Computed values

scheelite-type LiYbF4, evaluated at temperature T = 300 K | r²SCAN | cubic anharmonic force as a percentage of the harmonic force at classical thermal displacements: 19 | percentage contribution of four-phonon processes to the scattering of heat-carrying phonons: 6 | wave-like tunneling share of κL in percent: 8